DFT results

compound	symmetry	method	result
SbO5P	P2_12_12_1	r2SCAN with spin–orbit coupling	magnitude of the valence-band spin splitting 0.00 meV; spin splitting ΔCB 0.00 meV
KLiBeS2 (potassium lithium beryllium sulfide)	I-4m2	r2SCAN with spin–orbit coupling	magnitude of the valence-band spin splitting 0.00 meV; spin splitting ΔCB 0.00 meV
BaLaInS4 (barium lanthanum indium sulfide)	P2_1/m	r2SCAN with spin–orbit coupling	magnitude of the valence-band spin splitting 0.00 meV; spin-splitting parameter α of the valence band 0.00 eV Å; spin splitting ΔCB 0.00 meV; conduction band spin splitting parameter αc 0.00 eV Å
Na5BiSe4 (sodium bismuth selenide)	Immm	r2SCAN with spin–orbit coupling	magnitude of the valence-band spin splitting 0.00 meV; spin-splitting parameter α of the valence band 0.00 eV Å; spin splitting ΔCB 0.00 meV; conduction band spin splitting parameter αc 0.00 eV Å
RbSrCO3F	P-6m2	r2SCAN with spin–orbit coupling	magnitude of the valence-band spin splitting 0.00 meV; spin splitting ΔCB 0.00 meV
C4H7KO6	Cc	r2SCAN with spin–orbit coupling	magnitude of the valence-band spin splitting 2 meV; spin splitting ΔCB 0.00 meV
Hg2As3Br	C2/c	r2SCAN with spin–orbit coupling	magnitude of the valence-band spin splitting 0.00 meV; spin-splitting parameter α of the valence band 0.00 eV Å; spin splitting ΔCB 0.00 meV; conduction band spin splitting parameter αc 0.00 eV Å
Cs2Se2	Pbam	r2SCAN with spin–orbit coupling	magnitude of the valence-band spin splitting 0.00 meV; spin-splitting parameter α of the valence band 0.00 eV Å; spin splitting ΔCB 0.00 meV; conduction band spin splitting parameter αc 0.00 eV Å